First-principles data

## YTaS4 (space group P2/m)
HSE06+D3 results
average distance between Y and its 6 nearest neighbours: 2.686 Å